Compound & Space group & System & Method & Result \\
\hline
BiNb$_{12}$Sn$_3$ & Fm$\bar{3}$ & spin-orbit: if heavy & Eliashberg theory (on r2SCAN's linear response, with PBEsol's spin-orbit correction) & superconducting critical temperature T$_c$ (isotropic Migdal–Eliashberg, r2SCAN, with any spin–orbit coupling correction) 23.0 K; anisotropic Migdal–Eliashberg critical temperature T$_c$ (r²SCAN, SOC-corrected where applicable) 23.0 K; electron-phonon coupling parameter λ$_{el}$-ph 1.77; r2SCAN logarithmically averaged phonon energy ħω_log, with the spin-orbit coupling correction if any 14.3 meV; Sommerfeld constant from r2SCAN with any spin-orbit coupling correction included 166.84 mJ/(mol K²); London magnetic penetration depth of the defect-free crystal (r2SCAN plus any SOC correction) 116 nm \\
AlN$_2$Sc$_3$ & P6$_3$/mmc & - & isotropic Eliashberg theory in r2SCAN & superconducting critical temperature T$_c$ (isotropic Migdal–Eliashberg, r2SCAN, with any spin–orbit coupling correction) 1.1 K \\